According to r2SCAN+rVV10, Cs5HAt4 (I4) has a formation energy relative to the convex hull of 67 meV atom⁻¹, a ρ_calc of 4.58 g/cm³ and an E_form (SOC) of -1.198 eV per atom.
At the DFT-r2SCAN level, monoclinic Na3Hg2RhO6 (sodium mercury rhodium oxide) (C2/m) shows a formation energy relative to the convex hull of 59 meV atom⁻¹, a cohesion energy of 3.23 eV per atom, a ρ_calc of 7.25 g/cm³ and an E_form (SOC) of -1.006 eV per atom.
At the r2SCAN+rVV10 level, orthorhombic OSiSr3 (Imma) shows a formation energy relative to the convex hull of 0.0 meV atom⁻¹, a cohesion energy of 4.23 eV per atom and a ρ_calc of 4.03 g/cm³.
At the DFT-r2SCAN level, orthorhombic Pb2MnF11 (lead manganese fluoride) (Ibam) shows a formation energy relative to the convex hull of 165 meV atom⁻¹, a cohesion energy of 3.49 eV per atom, a ρ_calc of 5.55 g/cm³ and an E_form (SOC) of -2.124 eV per atom.
At the r2SCAN+rVV10 level, BaBiCuSe3 (P21/m) shows a formation energy relative to the convex hull of 14 meV atom⁻¹, a cohesion energy of 3.87 eV per atom, a ρ_calc of 6.46 g/cm³ and an E_form (SOC) of -0.985 eV per atom.
At the r2SCAN+rVV10 level, orthorhombic Br3Fr4H (Cmmm) shows a formation energy relative to the convex hull of 62 meV atom⁻¹, a ρ_calc of 5.04 g/cm³ and an E_form (SOC) of -1.490 eV per atom.
At the r2SCAN+rVV10 level, orthorhombic AgLaSeSrTe2 (Cmcm) shows a formation energy relative to the convex hull of 32 meV atom⁻¹, a cohesion energy of 4.44 eV per atom, a ρ_calc of 6.09 g/cm³ and an E_form (SOC) of -1.589 eV per atom.
At the r2SCAN+U+rVV10 level, triclinic C5H12MnN2O9 (P-1) shows a formation energy relative to the convex hull of 111 meV atom⁻¹ and a ρ_calc of 1.87 g/cm³.